Simulation summary

Formula  Space group  Theory  Result  expt.
Fe2NiFr3O6  P-3, #147  r2SCAN+U  shear modulus 25 GPa; Young's modulus 68 GPa  -
AgInH2P2O8  P21/c, #14  r2SCAN meta-GGA  shear modulus 28.7 GPa; Young's modulus 76.1 GPa; Poisson ratio 0.32; density 4.29 g/cm³; hydrostatic bulk modulus 68.6 GPa; universal anisotropy index 1.2  -
VYSeS3  P-1, #2  r2SCAN+rVV10  shear modulus 10.7 GPa; Young's modulus 27.3 GPa; Poisson ratio 0.28; density 3.46 g/cm³; hydrostatic bulk modulus 19.1 GPa; universal anisotropy index 2.4  -
Sc2CdO4  Pnma, #62  r2SCAN meta-GGA  shear modulus 52 GPa; Young's modulus 140 GPa  -
ScMnCoC2  I-4m2  r2SCAN meta-GGA  shear modulus 95.0 GPa; Young's modulus 239 GPa; Poisson ratio 0.26; density 5.90 g/cm³; hydrostatic bulk modulus 160 GPa; universal anisotropy index 1.5  -
6R-CaSi2  R-3m  r2SCAN meta-GGA  shear modulus 43.8 GPa; Young's modulus 108 GPa; Poisson ratio 0.23; density 2.44 g/cm³; hydrostatic bulk modulus 64.9 GPa; universal anisotropy index 0.47  density 2.5 g/cm³ (C12)
BiSnLa4O  Cmcm, #63  r2SCAN+rVV10  shear modulus 31.3 GPa; Young's modulus 79.7 GPa; Poisson ratio 0.28; density 7.19 g/cm³; hydrostatic bulk modulus 59.0 GPa; universal anisotropy index 0.27  -
V3IrO9  C2/c, #15  r2SCAN+U  shear modulus 27.5 GPa; Young's modulus 69.0 GPa; Poisson ratio 0.26; density 4.07 g/cm³; hydrostatic bulk modulus 44.9 GPa; universal anisotropy index 0.72  -
ZrNi4Sb  F-43m  r2SCAN meta-GGA  shear modulus 59.5 GPa; Young's modulus 161 GPa; Poisson ratio 0.35; density 9.12 g/cm³; hydrostatic bulk modulus 178 GPa; universal anisotropy index 0.49  -
Ti2Se3S  P-3m1, #164  r2SCAN+rVV10  shear modulus 25.5 GPa; Young's modulus 62.2 GPa; Poisson ratio 0.22; density 4.72 g/cm³; hydrostatic bulk modulus 30.9 GPa; universal anisotropy index 2.9  -
MoRuSi  Pnma  r2SCAN meta-GGA  shear modulus 85 GPa; Young's modulus 230 GPa  -
Rh5Cr2Mo  I4/mmm, #139  r2SCAN meta-GGA  shear modulus 126 GPa; Young's modulus 321 GPa; Poisson ratio 0.27; density 10.8 g/cm³; hydrostatic bulk modulus 234 GPa; universal anisotropy index 0.62  -
Co2Fe8Ge  C2/m, #12  r2SCAN meta-GGA  shear modulus 76 GPa; Young's modulus 198 GPa  -
lithium chromium titanium oxide  Imma, #74  r2SCAN+U  shear modulus 78 GPa; Young's modulus 198 GPa  -
ZnCo2Zr2  P4/mbm, #127  r2SCAN meta-GGA  shear modulus 54 GPa; Young's modulus 142 GPa  -
Al4GaIrY  P4/mmm, #123  r2SCAN meta-GGA  shear modulus 72.3 GPa; Young's modulus 177 GPa; Poisson ratio 0.22; density 6.05 g/cm³; hydrostatic bulk modulus 106 GPa; universal anisotropy index 0.20  -
VOF2  P1  r2SCAN+U  shear modulus 46.2 GPa; Young's modulus 92.1 GPa; Poisson ratio 0.00; density 3.50 g/cm³; hydrostatic bulk modulus 24.2 GPa; universal anisotropy index 2.5  VOF2 (phase not stated): density 3.396 g/cm³ (293 K, pycnometry)
ZnRuMnNb  F-43m, #216  r2SCAN meta-GGA  shear modulus 59.3 GPa; Young's modulus 159 GPa; Poisson ratio 0.34; density 8.94 g/cm³; hydrostatic bulk modulus 169 GPa; universal anisotropy index 3.3  -
ZrGe  Pnma  r2SCAN meta-GGA  shear modulus 75.8 GPa; Young's modulus 191 GPa; Poisson ratio 0.26; density 7.23 g/cm³; hydrostatic bulk modulus 132 GPa; universal anisotropy index 0.66  -
Au2Ho7Te2  C2/m, #12  r2SCAN meta-GGA  shear modulus 36.2 GPa; Young's modulus 91.7 GPa; Poisson ratio 0.27; density 10 g/cm³; hydrostatic bulk modulus 65.4 GPa; universal anisotropy index 0.10  -
GaBe3Ni4  Im-3m, #229  GGA-PBEsol  shear modulus 49 GPa; Young's modulus 135 GPa  -
Al2NaKTe2S2  P4212, #90  r2SCAN+rVV10  shear modulus 14 GPa; Young's modulus 35 GPa  -
Ta2Te2S  P21/m, #11  r2SCAN meta-GGA  shear modulus 39 GPa; Young's modulus 99 GPa  -
C12H10Cl2HgN2O4  P-1, #2  r2SCAN+rVV10  shear modulus 6.6 GPa; Young's modulus 17.5 GPa; Poisson ratio 0.34; density 2.55 g/cm³; hydrostatic bulk modulus 14.8 GPa; universal anisotropy index 5.9  -
Lu5Si3O  I4/mcm, #140  r2SCAN meta-GGA  shear modulus 54.8 GPa; Young's modulus 134 GPa; Poisson ratio 0.22; density 8.85 g/cm³; hydrostatic bulk modulus 79.4 GPa; universal anisotropy index 0.41  -
SnIrCoTi  F-43m, #216  r2SCAN meta-GGA  shear modulus 71.8 GPa; Young's modulus 192 GPa; Poisson ratio 0.34; density 11.4 g/cm³; hydrostatic bulk modulus 196 GPa; universal anisotropy index 1.4  -
LiSiON  Pca21, #29  r2SCAN meta-GGA  shear modulus 90 GPa; Young's modulus 213 GPa  -
Zn6YSr5  Cmmm, #65  r2SCAN meta-GGA  shear modulus 20.6 GPa; Young's modulus 51.1 GPa; Poisson ratio 0.24; density 4.56 g/cm³; hydrostatic bulk modulus 32.2 GPa; universal anisotropy index 0.14  -
WBSe3  R3m, #160  r2SCAN+rVV10  shear modulus 39 GPa; Young's modulus 95 GPa  -
Pd2MgCaGe2  P-3m1, #164  r2SCAN meta-GGA  shear modulus 35.9 GPa; Young's modulus 93.6 GPa; Poisson ratio 0.30; density 6.18 g/cm³; hydrostatic bulk modulus 75.8 GPa; universal anisotropy index 1.5  -
Bi2Ge2S5  P-3m1, #164  r2SCAN+rVV10  shear modulus 27 GPa; Young's modulus 67 GPa  -
Mo2La2O7  Pnnm, #58  r2SCAN+U  shear modulus 67.5 GPa; Young's modulus 174 GPa; Poisson ratio 0.29; density 6.56 g/cm³; hydrostatic bulk modulus 129 GPa; universal anisotropy index 0.90  -